First-principles data

When the manganese palladium telluride MnPd7Te2 (No. 139) is calculated with r²SCAN, the EFG V_zz (Mn) is 0.14 ×10²¹ V/m², the η of the EFG at Mn is 0.00, the absolute value of eQV_zz/h at the manganese nucleus is 1.10 MHz, the highest pure quadrupole resonance frequency of manganese is 0.331 MHz, the EFG V_zz (Te) is -3.94 ×10²¹ V/m² and the η of the EFG at Te is 0.00.
We ran r²SCAN on Ca3Zn3Al intermetallic (No. 12) and found that its EFG V_zz (Al) is -1.49 ×10²¹ V/m², its η of the EFG at Al is 0.89, its absolute value of eQV_zz/h at the aluminum nucleus is 5.27 MHz and its highest pure quadrupole resonance frequency of aluminum is 1.42 MHz.
When KTl2IrBr8 (P2/m) is calculated with r²SCAN+rVV10, the EFG V_zz (K) is 1.30 ×10²¹ V/m², the η of the EFG at K is 0.55, the absolute value of eQV_zz/h at the potassium nucleus is 1.89 MHz, the highest pure quadrupole resonance frequency of potassium is 0.993 MHz, the EFG V_zz (Tl) is 7.04 ×10²¹ V/m² and the η of the EFG at Tl is 0.76.
We ran r²SCAN on La2Ir2Al (C2/c) and found that its EFG V_zz (La) is 13.9 ×10²¹ V/m², its η of the EFG at La is 0.97, its absolute value of eQV_zz/h at the lanthanum nucleus is 69.1 MHz, its highest pure quadrupole resonance frequency of lanthanum is 13.3 MHz, its EFG V_zz (Al) is -2.12 ×10²¹ V/m² and its η of the EFG at Al is 0.45.